melt-quenched amorphous CoB (atomic ratio Co:B = 71:29) / r2SCAN meta-GGA (remark: a learned potential made the glass; this method failed its lab check) / phononic thermal conductivity k_ph at 300 K 0.90 W/mK
melt-quenched amorphous FeCoB (atomic ratio Fe:Co:B = 46:38:16) / r2SCAN meta-GGA (remark: a learned potential made the glass; this method failed its lab check) / phononic thermal conductivity k_ph at 300 K 0.95 W/mK